Calculated properties

r²SCAN gives FeCoPd2Pt2 [Amm2] an E_f of -0.21 eV per atom. r²SCAN predicts that KAcPdO3 [C2/m] has an E_f of -2.14 eV per atom. r²SCAN gives La2Pd2Ge3 [Cmcm] an E_f of -0.92 eV per atom. r²SCAN predicts that RhCu [P4/nmm] has an E_f of 0.04 eV per atom. r²SCAN gives Ba4OF6 [P4_2/nmc] an E_f of -3.90 eV per atom. r2SCAN+rVV10 gives C6H4N2O6 [P2_1/c] an E_f of -0.33 eV per atom. PBEsol gives SrSnSe2 [Cm] an E_f of -1.26 eV per atom. PBEsol predicts that InCdBiBr6 [P312] has an E_f of -0.88 eV per atom. r2SCAN+SOC predicts that Tl2SnZn2Te4 [C2/m] has an E_f of -0.35 eV per atom. r²SCAN predicts that Tl9GaTi3O12 [Pm] has an E_f of -1.80 eV per atom. r²SCAN gives Sc4PdAgGa2 [R-3m] an E_f of -0.64 eV per atom. r2SCAN+rVV10 predicts that YCmCl6 [C2] has an E_f of -2.60 eV per atom.